Computed values

1. In2Al3N5 (R3m), +2% biaxial strain in the (0001) plane: PBEsol lowest zone-centre optic mode frequency (negative when imaginary) 62.80 cm⁻¹
2. Mn3Pt (P-4m2), (100) surface, ending in 2 Mn over MnPt and, on the other side, ending in MnPt over 2 Mn: r²SCAN average surface formation energy 1.82 J/m2, mean direction-averaged surface stress (tensile positive) 1.0 N/m
3. NaBi4S7 (P-3m1), (0001) surface: r2SCAN+rVV10 surface energy per unit area 0.15 J/m2
4. SrCa2WN4 (Pmn2_1, orthorhombic): r²SCAN electron effective mass 0.93 m_0
5. Zn3ScGaO6 (R3m), at 600 K: r²SCAN median mean free path Λ of thermal energy carriers 29 nm, median heat-carrier speed 2.9 km s⁻¹, τ_median of heat-conducting phonons 10 ps
6. Rb3Na2US6 (C2/m, monoclinic): r2SCAN+rVV10 atomic volume 27.5 Å³/atom
7. Ti2Al (P-62m, hexagonal): HSE06 lowest zone-centre optic mode frequency (negative when imaginary) 195.8 cm⁻¹
8. Ba2SiO4 (P2_1/m, monoclinic), evaluated at temperature T = 300 K: r²SCAN median mean free path Λ of thermal energy carriers 9.1 nm, median heat-carrier speed 1.9 km s⁻¹, τ_median of heat-conducting phonons 3.8 ps